When orthorhombic GeSe (temperature: 600, bands: hse06, carriers: electrons, doping: 19) is calculated with perturbation theory (r2SCAN), the optical dielectric constant (AMSET input) is 12.7. We ran r2SCAN+rVV10 on AuSn(0001) (P63/mmc) on InAs(111)A (F-43m) and found that its minimum atom–atom distance between film and substrate is 2.55 Å. When Ca2YTe3 in Immm is calculated with r2SCAN+rVV10, the elastic shear modulus is 30.7 GPa, the Young's modulus E is 76.5 GPa, the Poisson coefficient is 0.25, the calculated density is 5.00 g cm⁻³, the bulk modulus is 50.0 GPa and the universal anisotropy index A^U is 1.3. When electrons in LiTa3O8 in P21/c is calculated with HSE06 with spin–orbit coupling, the thermopower at 300 K for a doping level of 1e+18 cm⁻³ is -654 uV/K, the thermopower at 300 K for a doping level of 1e+19 cm⁻³ is -456 uV/K, the thermopower at 300 K for a doping level of 1e+20 cm⁻³ is -262 uV/K and the thermopower at 300 K for a doping level of 1e+21 cm⁻³ is -96 uV/K. When ScAgAuGa in F-43m is calculated with DFT (r2SCAN), the bulk elastic modulus is 113 GPa. We ran r2SCAN+U on Ba2Fe3HP6O22 in P-1 and found that its me* is 44.00 m₀. When monoclinic AgGaHg2S2Se2 in Cm, #8 is calculated with DFT (r2SCAN), the softest optical mode frequency at q = 0 (negative if unstable) is 18.59 1/cm. We ran r2SCAN+rVV10 on triclinic C7H13N3O3 in P-1, #2 and found that its ⟨q_Bader⟩(C) is 0.79 e, its ⟨q_Bader⟩(H) is 0.17 e, its ⟨q_Bader⟩(O) is -1.28 e and its ⟨q_Bader⟩(N) is -1.29 e. We ran DFT (PBEsol) on trigonal Be3Se5TeZn3 in P3m1, #156 and found that its bulk elastic modulus is 67 GPa. When rhombohedral F2La2OSe in R-3m, #166 is calculated with DFT (r2SCAN), the average ħω_LO is 44 meV. We ran DFT (r2SCAN) on orthorhombic AlAu3Ba in Immm, #71 and found that its first-neighbor distance r(Au–Al) is 2.46 Å and its first-neighbor distance r(Ba–Au) is 3.46 Å. When LaPt2(111) (Fd-3m)/InGaO3(0001) (P63/mmc) is calculated with r2SCAN+rVV10 with HSE06 band edges (remark: this method failed a lab check: a barrier's change between two metals on one substrate), the Schottky barrier Φn is -0.287 eV and the Schottky barrier Φp is 3.58 eV. When Ca2Rh4PdAs3 in P-4m2 is calculated with DFT (r2SCAN), the Vzz at the Ca nucleus is -1.05 ×10²¹ V/m², the ηQ(Ca) is 0.83, the unsigned quadrupole coupling constant (QCC) of Ca is 1.03 MHz and the highest NQR transition frequency for Ca is 0.205 MHz. When Be substituting for B (Be_B) in rhombohedral B2CaGeO6 in R-3, #148 is calculated with hybrid DFT (HSE06) (remark: further charges may be stable), the transition level ε(2+/+) measured from the VBM is 0.52 eV, the transition level ε(2+/+) measured down from the CBM is 6.18 eV, the transition level ε(+/−) measured from the VBM is 1.33 eV and the transition level ε(+/−) measured down from the CBM is 5.37 eV. When triclinic Ca2MnV2O8·2H2O in P-1, #2 is calculated with hybrid DFT (HSE06), the theoretical smallest direct band-gap energy Eg,dir is 3.67 eV. We ran r2SCAN+rVV10 on monoclinic F4Rh in P21/c, #14 and found that its Vzz at the Rh nucleus is 19.9 ×10²¹ V/m² and its ηQ(Rh) is 0.39. When Si substituting for Al (Si_Al) in monoclinic AlCu2GaS2Se2 in C2, #5 is calculated with hybrid DFT (HSE06) (remark: further charges may be stable), the transition level ε(+/−) measured from the VBM is 2.02 eV and the transition level ε(+/−) measured down from the CBM is 0.15 eV. When hexagonal AgInZn in P-6m2, #187 is calculated with DFT (PBEsol), the volume per atom is 18.8 Å^3/atom. When HfTiMoAu in P4mm is calculated with DFT (r2SCAN), the volume per atom is 17.5 Å^3/atom. When RbCoFeCl6 in C2 is calculated with r2SCAN+U+rVV10, the heat of formation is -1.33 eV/atom. We ran DFT (r2SCAN) on cubic Al2CNb3 in P4132, #213 and found that its theoretical energy band gap is 0.00 eV. We ran r2SCAN with spin–orbit coupling on tetragonal Mn2TaTi3 in P4/mmm, #123 and found that its MCA constant is -0.64 MJ/m³, its magnetic anisotropy energy (MAE) is -0.18 meV per magnetic atom and its magnetic polarization J (spin only) is 0.11 T. We ran r2SCAN with HSE06 band edges on C substituting for O (C_O) in tetragonal BaMo4O16P2 in I-42m, #121 (site 8i at 0.13 0.13 0.59, in the growth that favours it most) (remark: further charges may be stable) and found that its charge-state 0 formation energy (EF at the VB maximum) is 3.65 eV, its charge-state -1 formation energy (EF at the VB maximum) is 5.90 eV and its charge-state -2 formation energy (EF at the VB maximum) is 8.97 eV. We ran r2SCAN+rVV10 on monoclinic Ag2CeRb2Te4 in C2/m, #12 and found that its energy above the convex hull is 0.0 meV/atom, its E_coh per atom is 3.52 eV/atom, its calculated density is 5.76 g cm⁻³ and its DFT+SOC formation energy is -1.030 eV/atom. When LN-type O3TiZn is calculated with DFT (r2SCAN), the directionally averaged linear thermal expansion coefficient αL at 1000 K is 9.5 ppm/K and the directionally averaged linear thermal expansion coefficient αL at 1300 K is 9.6 ppm/K. We ran r2SCAN+U on triclinic Mo2O23P4Si4 in P-1, #2 (at 300 K) and found that its median speed of heat-carrying phonons along the lowest-κ direction is 1.3 km s⁻¹. When electron transport in orthorhombic Ag5BiSe4 in Immm, #71 is calculated with HSE06 with spin–orbit coupling, the thermopower at 900 K for a doping level of 1e+18 cm⁻³ is 8 uV/K, the thermopower at 900 K for a doping level of 1e+19 cm⁻³ is -107 uV/K, the thermopower at 900 K for a doping level of 1e+20 cm⁻³ is -203 uV/K and the thermopower at 900 K for a doping level of 1e+21 cm⁻³ is -86 uV/K. When cubic CaO4Y2 in Fd-3m, #227 (at 300 K) is calculated with DFT (r2SCAN), the phononic part of the thermal conductivity is 17 W/mK, the κ_lat without phonon-isotope scattering is 17 W/mK, the lattice thermal conductivity of a polycrystal with 100 nm grains is 7.6 W/mK, the phonon thermal diffusivity is 7.8 mm²/s, the heat capacity at constant volume (Cv) is 2.15 MJ/(m³ K) and the anharmonic phonon line width in % of frequency (heat-capacity-weighted average) is 1.3. We ran DD-RSH-CAM on InTaO4 in Cmmm and found that its theoretical lowest direct band-gap energy E_dir is 5.113 eV. When monoclinic C14H18Cl2N2PdS2 in P21/c, #14 is calculated with r2SCAN+rVV10, the electron effective mass along [010] is 4.1 m₀. When the (10-10) surface of Mg3Y3Pt2Al in P-62m (6.4 Å film) is calculated with mBEEF (remark: doubtful: it includes the strain energy of another functional's geometry), the surface formation energy is 1.25 J m-2. We ran r2SCAN+U on SnVO4 in I41md and found that its maximum magnetic moment on an individual atom is 0.84 μB, its saturation magnetization is 0.00 T and its energy of the lowest non-ferromagnetic order relative to the ferromagnetic state is -1 meV per magnetic atom.